DFT results

[r2SCAN+rVV10] InCdSbSe (R3m, no. 160), at 600 K: median mean free path (MFP) of heat-conducting phonons = 44 nm, median group velocity of heat-carrying phonons = 1.8 km s⁻¹, median phonon scattering time for heat-carrying modes = 24 ps
[r2SCAN+rVV10] BiBa6As2P (P2_1/c, no. 14): magnitude of the As quadrupole coupling constant = 37.0 MHz, As NQR frequency ν_NQR (highest line) = 20.2 MHz, principal EFG component V_zz at the P site = 2.32 ×10²¹ V/m², asymmetry parameter of the electric field gradient at P = 1
[r2SCAN+rVV10] C13H13ClCuN2O3 (P-1, no. 2): N 2p PDOS per atom integrated over occupied states = 3.1, nitrogen 2p band centre (filled states only, valence band top at zero) = -4.97 eV, H 1s PDOS per atom integrated over occupied states = 0.7, hydrogen 1s band centre (filled states only, valence band top at zero) = -5.73 eV, Cu 3d PDOS per atom integrated over occupied states = 9.3, copper 3d band centre (filled states only, valence band top at zero) = -2.05 eV
[PBEsol] NbTa2AsO10 (Cm, no. 8): crystal density = 6.440 g cm⁻³, average distance from each atom to its closest neighbor = 1.862 Å, lattice constant a = 7.571 Å, b = 7.430 Å, cell length c = 6.817 Å, angle β between the conventional lattice vectors a and c = 111.9 degrees
[r2SCAN+rVV10] HfAc2Rb2Se6 (C2/m, no. 12): principal EFG component V_zz at the Hf site = -3.52 ×10²¹ V/m², asymmetry parameter of the electric field gradient at Hf = 0.65, magnitude of the Hf quadrupole coupling constant = 287 MHz, Hf NQR frequency ν_NQR (highest line) = 58.8 MHz
[vdW-DF2] (010)-oriented IrCuS2 surface (P2_1/m, no. 11), 12.5 Å film: surface electron affinity = 5.30 eV
[r2SCAN+rVV10 shifted to the HSE06 gap] HgMg2Te3 (Cc, no. 9): refractive index for 589 nm light polarised parallel to the b-axis = 2.99, refractive index at 589 nm in a direction 9° from the a axis = 2.99, n(589 nm) nearly ⊥ ab = 3.09
[DD-r2SCANH] ScTaO4 (P21/c): calculated bandgap = 4.89 eV
[r2SCAN with HSE06 band edges] thoreaulite (Ta2SnO6), Sn_{i} (remark: further charges may be stable): ZPL (e⁻ capture at q = +3) = 1.59 eV, Franck–Condon shift for electron capture at charge +3 = 0.44 eV, average phonon energy ⟨ħω⟩ for electron trapping at a defect of charge +3 = 61 meV, S (Huang–Rhys, lower bound) for e⁻ capture at q = +3 = 7.2, classical electron capture barrier for charge state +3 = 0.75 eV, E_em (radiative e⁻ capture, initial charge +3) = 1.15 eV
[r2SCAN+rVV10] InCoIrSc (F-43m, no. 216): calculated bandgap = 0.00 eV
[r2SCAN] SrY2Ge2 (P4/mbm): λ at the reflectance dip = 520 nm, R at the reflectance dip = 44 %
[r2SCAN] (011)-oriented Au2BaGeS4 surface (C222_1, no. 20), AuS-terminated, with 3 S beneath: scalar surface stress ½ Tr f (positive if tensile) = 0.9 N/m
[r2SCAN] Zn2CuLa3 (Cmmm, no. 65): mean atomic volume = 25.6 A^3/atom
[PET-OMat-S (machine-learned potential)] Bi2AsTe (R-3m): arithmetic mean of the Voigt and Reuss shear moduli = 12.40 GPa, VRH-averaged elastic modulus E = 34.58 GPa, elastic modulus C11 = 79.28 GPa, elastic modulus C12 = 56.87 GPa, elastic modulus C13 = 46.04 GPa, elastic modulus C33 = 54.13 GPa
[r2SCAN+rVV10 shifted to the HSE06 gap] RaH4S3 (Pmc2_1, no. 26): energy at which direct absorption first reaches 1 per micrometre = 4.89 eV, calculated energy difference ΔE (absorption onset minus band gap) = 0.08 eV, energy at which direct absorption first reaches 10 per micrometre = 5.49 eV, α_dir(589 nm) = 0.00 per μm, ideal solar cell efficiency η (thickness L = 0.5 μm, direct absorption) = 0.0 %
[r2SCAN+U] Cr2Ti3VP6O24 (P1, no. 1): site-resolved magnetic moment (V) = -1.52 μB
[r2SCAN] RhPt5 (C2/m), +3.6% uniaxial strain along [100], other dimensions held: density of states N(E) averaged over approximately E_F ± 0.2 eV = 1.883 states/eV per atom, strain-induced change in total energy = 20.16 meV per atom, uniaxial stress (tension positive) = 11.17 GPa
[r2SCAN] Sn3Au2PdCa3 (P-62m, no. 189): ρλ along the worst axis = 18.0 ×10⁻¹⁶ Ω m²
[r2SCAN] AuHf4C2Sb (P-6m2, no. 187): L* = 78, CIELAB red-green coordinate a* = 1, CIELAB b* = 14, metric chroma C*_ab = 14
[r2SCAN] Al8Pt3Ca3 (C2/m, no. 12): DOS at E_F with SOC = 0.28 per eV per atom, E_coh with spin-orbit coupling = 4.37 eV atom⁻¹
[r2SCAN] GaLa3 (Pm-3m, no. 221) (remark: has imaginary modes; without LO-TO splitting): highest-frequency Γ mode without LO–TO splitting = 97 1/cm
[r2SCAN] RhV3Ta2 (P6_3/mmc, no. 194): ρλ along the worst axis = 21.8 ×10⁻¹⁶ Ω m²
[r2SCAN with HSE06 band edges] Ca2NF (Fd-3m, no. 227), V_{N}, in the growth that favours it most: defect formation energy at the valence band maximum (q = +3) = -2.91 eV, defect formation energy at the valence band maximum (q = +2) = -2.75 eV, defect formation energy at the valence band maximum (q = +1) = -1.35 eV
[r2SCAN] RuCaBa2O6 (Fm-3m, no. 225), Ta_{Ca}, 1 in 4 (remark: not the ground state): density of states N(E) averaged over approximately E_F ± 0.4 eV = 0.180 states/eV per atom, spin polarisation near the Fermi level = 96.47 %, total spin magnetic moment of the cell = 11 μB, maximum spin magnetic moment on a single atom = 1.553 μB